First-principles data

With r2SCAN+rVV10, we obtain for Ca<sub>3</sub>IBr<sub>5</sub> (Cmmm) an E<sub>f</sub> of -2.20 eV per atom.

With r2SCAN meta-GGA, we obtain for Li4RuH6 (R-3c) an E<sub>f</sub> of -0.49 eV per atom.

With r2SCAN meta-GGA, we obtain for Y<sub>2</sub>NiRh<sub>2</sub>Si<sub>3</sub> (Amm2) an E<sub>f</sub> of -1.08 eV per atom.

Calculations on thorium molybdate (P-3m1) with r2SCAN meta-GGA yield an E<sub>f</sub> of -2.65 eV per atom. In experiments on ThMo2O8 (phase not stated), the formation enthalpy is -2742.2 kJ/mol, or -2.5837 eV/atom (298.15 K, solution calorimetry).

Calculations on Ti<sub>2</sub>Si (I4/mcm) with r2SCAN meta-GGA yield an E<sub>f</sub> of -0.71 eV per atom.

With r2SCAN+rVV10, we obtain for Y2HfNiCu2Al3 (Amm2) an E<sub>f</sub> of -0.51 eV per atom.

With r2SCAN meta-GGA, we obtain for ScHf<sub>3</sub>Rh<sub>4</sub> (Pmmm) an E<sub>f</sub> of -0.94 eV per atom.

Calculations on Cu<sub>8</sub>Fe<sub>2</sub>O<sub>5</sub>(PO<sub>4</sub>)<sub>4</sub> (C2/m) with r2SCAN+U yield an E<sub>f</sub> of -1.64 eV per atom.